crystal & space group & functional & result \\
\hline
Zn$_{3}$RuCdCa & R3m, #160 & PBEsol & conventional cell volume (hexagonal axes, Z = 3) 302.7 Å³ \\
Nb$_{3}$B$_{4}$ & Immm, #71 & r2SCAN & conventional cell volume 146.4 Å³; number of formula units Z 2 \\
orthorhombic MnKF$_{3}$ & Pnma, #62 & r²SCAN+U & conventional cell volume 291.8 Å³; number of formula units Z 4 \\
In$_{2}$Nb$_{3}$C$_{2}$ & P$\bar{3}$m1, #164 & r2SCAN & conventional cell volume 111.0 Å³; number of formula units Z 1; volume per atom 15.85 Å³ \\
portlandite CaO$_{2}$H$_{2}$ & - & RPBE & conventional cell volume 66.95 Å³; number of atoms in the cell 5 \\
W$_{2}$C & R$\bar{3}$m, #166 & r²SCAN+rVV10 & conventional cell volume (hexagonal axes) 110.4 Å³; number of formula units Z 3 \\
Ge$_{2}$ScGaTe$_{5}$ & P3m1, #156 & rev-vdW-DF2 & conventional cell volume (Z = 1) 252.9 Å³ \\
HfAg$_{2}$Na$_{2}$Te$_{4}$ & C2/m, #12 & r²SCAN+rVV10 & conventional cell volume 486.7 Å³; number of formula units Z 2 \\
LiSbO$_{3}$ & Pnna, #52 & r2SCAN & conventional cell volume 217.2 Å³; number of atoms in the cell 20 \\
ordered ZnS$_{0.75}$Se$_{0.25}$ & Pmm2, #25 & r²SCAN+D4 & conventional cell volume (8 atoms) 160.8 Å³ \\
Mo$_{4}$W$_{2}$TaTi & P4/mmm, #123 & vdW-DF2 & conventional cell volume (Z = 1) 136.2 Å³; volume per atom 17.02 Å³ \\
HfSrGe$_{2}$O$_{7}$ & C2, #5 & r²SCAN+rVV10 & conventional cell volume 300.1 Å³; number of atoms in the cell 22 \\
BiBaNa & P4/nmm, #129 & LDA & conventional cell volume (Z = 2) 207.2 Å³; volume per atom 34.53 Å³ \\
MoScSbO$_{6}$ & P$\bar{1}$, #2 & r2SCAN & conventional cell volume (Z = 2) 347.0 Å³ \\
antiperovskite Ca$_{3}$NBi & Pm$\bar{3}$m, #221 & optB88-vdW & conventional cell volume 118.6 Å³; number of atoms in the cell 5 \\
Ir$_{2}$NiMn & P$\bar{6}$m2, #187 & r2SCAN & conventional cell volume (4 atoms) 53.00 Å³ \\